| Compound | Symmetry | Functional | Result |
|---|---|---|---|
| Tl4CdHgSi2S8 | P-42m | r²SCAN | unit-cell volume (16 atoms) 398.5 Å³ |
| GeV3O9 | Cc, no. 9 | r2SCAN+U | unit-cell volume 757.1 Å³; number of formula units Z 4; volume per atom 14.56 Å³ |
| Zn2GaSc3O8 | Cm | DFT-LDA | cell volume V (Z = 2) 318.2 Å³ |
| gold difluoride | Immm, no. 71 | r2SCAN+D3(BJ) | volume of the unit cell (Z = 2) 94.06 Å³ |
| hexagonal-diamond germanium | - | PBEsol+SOC | unit cell volume 92.56 Å³; number of atoms in the cell 4 |
| K2Cd2F2Br3Cl | Pm, no. 6 | r²SCAN | unit cell volume (10 atoms) 284.2 Å³ |
| Ti2FeRu2Rh3B2 | Pbam, no. 55 | r²SCAN | cell volume V (Z = 2) 249.4 Å³ |
| Sr2SiS4 | P2_1/m, no. 11 | vdW-DF2 | volume of the conventional unit cell (Z = 2) 369.9 Å³ |
| TaZr2TiN4 | P4/mmm, no. 123 | GGA-PBE | cell volume (Z = 1) 89.65 Å³ |
| RbKN2F | C2/m, no. 12 | r²SCAN | cell volume V (Z = 4) 398.8 Å³ |
| CaAgTeCl | R-3m | PET-MAD-S 1.6+D3(BJ) (machine-learned potential) | cell volume (hexagonal axes, Z = 6) 625.9 Å³ |
| CsBiO2 | C2/c, no. 15 | GGA-PBE | unit cell volume 419.8 Å³; number of formula units Z 4; volume per atom 26.24 Å³ |
| ScBSb2 | Cm, no. 8 | MACE-MPA-0 (machine-learned potential) | conventional cell volume 522.9 Å³; number of formula units Z 6 |
| Ca2N | R-3m | GGA-PBE | conventional cell volume (hexagonal axes) 217.5 Å³; number of formula units Z 3 |
| Ni6GaSi2 | P-62m | PET-OMat-S (machine-learned potential) | unit cell volume 101.7 Å³; number of formula units Z 1; volume per atom 11.30 Å³ |
| rocksalt tantalum carbide | Fm-3m, no. 225 | PET-OMAD-S (machine-learned potential) | unit cell volume (Z = 4) 87.53 Å³; volume per atom 10.94 Å³ |
| TiO2 | P6222 | r²SCAN | volume of the unit cell (Z = 3) 178.1 Å³ |
| Sr4ZnCdO6 | C2/m, no. 12 | mBEEF | unit cell volume 384.6 Å³; number of formula units Z 2 |
| Ni2GeS4 | Fd-3m | PET-OMat-S (machine-learned potential) | conventional cell volume 963.2 Å³; number of atoms in the cell 56 |
| Y3Ag2PdSi2Ge | Amm2 | PET-OMat-S (machine-learned potential) | cell volume 360.3 Å³; number of formula units Z 2 |
| LiScAuSn | F-43m, no. 216 | PET-OMat-S (machine-learned potential) | unit cell volume 301.8 Å³; number of atoms in the cell 16 |
| aluminum tribromide | P2_1/c, no. 14 | MACE-MPA-0 (a learned potential that was trained on PBE), at its own relaxed structure and not DFT's | unit-cell volume (16 atoms) 712.8 Å³ |
| stannite copper cadmium tin selenide | - | r²SCAN | conventional cell volume (Z = 2) 392.8 Å³ |
| LaPt2Si2 | P4/nmm, no. 129 | r²SCAN | volume of the conventional unit cell 182.9 Å³; number of atoms in the cell 10 |